AgMgGaSe3 in Cm
functional: r2SCAN and r2SCAN+rVV10
remark: signs depend on the cell's orientation
linear electro-optic coefficient r23: 1.18 pm/V
linear electro-optic coefficient r13: -0.91 pm/V
linear electro-optic coefficient r42: -0.20 pm/V
linear electro-optic coefficient r21: -0.04 pm/V

GaZn2AgO4 in I-42m, no. 121
functional: DFT-r2SCAN
m* of holes parallel to the (001) plane: 2.8 mₑ
c-axis hole effective mass: 10 mₑ

Ba2Cu2O3 in C2/m
functional: DFT-r2SCAN
B/G ratio: 2.90
speed of sound (longitudinal): 3.88 km s⁻¹
transverse speed of sound: 1.88 km s⁻¹
average sound velocity: 2.12 km s⁻¹
TD: 228 K
minimum lattice thermal conductivity κ_min: 0.56 W m⁻¹ K⁻¹

poitevinite (CuSO4·H2O)
functional: DFT-r2SCAN
rms vibrational amplitude of copper along a single axis at T = 0 K: 0.045 Å
rms vibrational amplitude of hydrogen along a single axis at T = 0 K: 0.137 Å
rms vibrational amplitude of sulfur along a single axis at T = 0 K: 0.042 Å
rms vibrational amplitude of oxygen along a single axis at T = 0 K: 0.063 Å

SnMg7 in I4/mmm, no. 139
functional: DFT-r2SCAN
imaginary part of the interband dielectric function at 3 eV: 5.9
imaginary part of the interband dielectric function at 5 eV: 1.1

La2Ir7 in R-3m
functional: DFT-r2SCAN
bulk resistivity times mean free path along the axis where the product is largest: 22.0 ×10⁻¹⁶ Ω m²

orthorhombic BeSiN2, Se-for-Be substitution, x_Se = 12.5%
functional: DFT-HSE06
length of lattice vector a: 5.053 Å
unit-cell parameter b: 5.863 Å
c-axis length: 4.744 Å
⟨d⟩ from the doped site to its 4 NNs: 2.161 Å
lattice volume change on a per-atom basis: 6.087 %

BaNiAgP in P4/nmm
functional: DFT-r2SCAN
remark: metallic, and in good metals electrons carry most of the heat
B/G ratio: 2.50
speed of sound (longitudinal): 3.59 km s⁻¹
transverse speed of sound: 1.83 km s⁻¹
average sound velocity: 2.05 km s⁻¹
TD: 217 K
minimum lattice thermal conductivity κ_min: 0.51 W m⁻¹ K⁻¹

MnPd2Au5 in Pbam
functional: DFT-r2SCAN
mean net atomic charge of Mn from Bader analysis: 1.08 e
mean net atomic charge of Pd from Bader analysis: -0.05 e
mean net atomic charge of Au from Bader analysis: -0.20 e

Cs2NaNiF6 in C2/m
functional: r2SCAN+U
principal component of the electric field gradient at the sodium site: 0.64 ×10²¹ V/m²
sodium electric field gradient (EFG) asymmetry parameter: 0.21
magnitude of e²qQ/h at the Na site: 1.60 MHz
highest nuclear quadrupole resonance frequency of sodium: 0.805 MHz

C7H5CuN6S in P21/c, no. 14
functional: r2SCAN+rVV10
calculated electronic band gap: 0.78 eV

ZrVGa in Pnma
functional: DFT-r2SCAN
N(EF): 0.49 per eV per atom

CdPt in P4/mmm, no. 123
functional: DFT-r2SCAN
remark: metallic, and in good metals electrons carry most of the heat
κel at 300 K from the Wiedemann–Franz relation: 200 W m⁻¹ K⁻¹
B/G ratio: 2.96
speed of sound (longitudinal): 3.92 km s⁻¹
transverse speed of sound: 1.89 km s⁻¹
average sound velocity: 2.13 km s⁻¹
TD: 246 K
minimum lattice thermal conductivity κ_min: 0.65 W m⁻¹ K⁻¹

Al8Hf in I4/mmm, no. 139
functional: DFT-r2SCAN
electronic density of states N(EF) with SO coupling: 0.48 per eV per atom
cohesive energy with SOC: 3.96 eV atom⁻¹

Na6PoO5 in I4mm, no. 107
functional: r2SCAN shifted to the HSE06 gap
n∞: 1.90
electronic dielectric constant: 3.62
RI at 589 nm: 2.00
long-wavelength birefringence: 0.000
birefringence at a wavelength of 589 nm: 0.035
Abbe value: 11

CaTa2O(P4O13)(P2O7) in C2/m, interstitial H, in the growth that favours it most
functional: r2SCAN with HSE06 band edges
remark: further charges may be stable
energy of formation for net charge +1 with the electron chemical potential at the VBM: -2.79 eV
energy of formation for net charge 0 with the electron chemical potential at the VBM: 1.02 eV
energy of formation for net charge -1 with the electron chemical potential at the VBM: 6.14 eV

C14S4F8 in P21/c, no. 14
functional: r2SCAN+rVV10
C 2p electron count per atom (filled states): 2.3
occupied C 2p band center relative to the valence band maximum: -6.36 eV
S 3p electron count per atom (filled states): 3.8
occupied S 3p band center relative to the valence band maximum: -3.82 eV
F 2p electron count per atom (filled states): 5.1
occupied F 2p band center relative to the valence band maximum: -7.15 eV

rhombohedral TiBaO3
functional: DFT-HSE06
remark: doubtful
hole effective mass mh* harmonically averaged over directions: 1.746 mₑ

NaKCs4As2 in P-6m2, no. 187
functional: DFT-HSE06
ΔEf: -0.34 eV atom⁻¹

SrNi2(PO4)2·2H2O in C2/m
functional: r2SCAN+U
mean net atomic charge of Sr from Bader analysis: 1.71 e
mean net atomic charge of Ni from Bader analysis: 1.40 e
mean net atomic charge of H from Bader analysis: 0.65 e
mean net atomic charge of P from Bader analysis: 3.87 e
mean net atomic charge of O from Bader analysis: -1.48 e

delafossite PtCoO2(01-12)/zinc-blende AlSb(110) junction
functional: r2SCAN+rVV10
remark: this method failed a lab check: work of separation
work of interfacial separation: 1.79 J m-2

GaRhSr2 in R3m, no. 160
functional: DFT-PBEsol
average DOS within approximately ±0.2 eV of the Fermi level: 0.748 states/eV per atom
shear modulus (VRH average): 8.46 GPa
polycrystalline Young's modulus (Hill): 23.02 GPa
elastic tensor component C11: 62.46 GPa
elastic tensor component C12: 41.31 GPa
elastic tensor component C13: 11.66 GPa

Pm-3m TbMg(100) on F-43m ZnS(100), fit 2
functional: r2SCAN+rVV10
d_min (film–substrate): 2.55 Å
dipole potential step across the interface: -2.82 eV

Li3FeN2 in Ibam
functional: DFT-r2SCAN
average on-site force constant of Li: 81 N/m
average on-site force constant of Fe: 293 N/m
average on-site force constant of N: 187 N/m

CuCeSrSeS2 in Cmcm, no. 63
functional: DFT-r2SCAN
magnitude of e²qQ/h at the S site: 8.07 MHz
highest nuclear quadrupole resonance frequency of sulfur: 4.03 MHz

calcite-type NiCO3
functional: HSE06+D3
remark: D3 may have made this false
ΔEf: -1.54 eV atom⁻¹
lab value: formation enthalpy = -689.1 kJ/mol, or -1.428 eV/atom (single crystal, 298 K)

PtSc4GeO in Cmcm, no. 63
functional: DFT-r2SCAN
magnitude of e²qQ/h at the O site: 1.72 MHz
highest nuclear quadrupole resonance frequency of oxygen: 0.516 MHz

B16As8P7N in I-4, no. 82
functional: r2SCANh
calculated Eg (with SOC): 1.72 eV
calculated density: 4.29 g/cm³
E_hull (compound itself excluded from the hull): 115 meV per atom

SnInCuS4 in Imma, no. 74, temperature: 300 K
functional: DFT-r2SCAN
lattice thermal conductivity κL: 3.9 W m⁻¹ K⁻¹
lattice contribution to thermal conductivity in the isotopically pure limit: 4.0 W m⁻¹ K⁻¹
lattice thermal conductivity including grain-boundary scattering (100 nm grains): 2.2 W m⁻¹ K⁻¹
lattice thermal diffusivity (D_lat): 2.1 mm²/s
isochoric volumetric heat capacity: 1.83 MJ/(m³ K)
heat-capacity-weighted phonon–phonon linewidth in per cent of frequency: 2.7

SnAu8 in I4/mmm, no. 139, Al-for-Sn substitution, 1 out of 8
functional: DFT-r2SCAN
average DOS within approximately ±0.4 eV of the Fermi level: 0.304 states/eV per atom

VPO4F in C2/c, no. 15, (1 1 0) surface plane, top layer a half layer of V, then O, from the bulk band edges
functional: DFT-HSE06
valence band maximum below the vacuum level: 9.76 eV

VCuRb2O4 in Pmn21, no. 31
functional: DFT-HSE06
magnetic moment: 0.00 μ_B/atom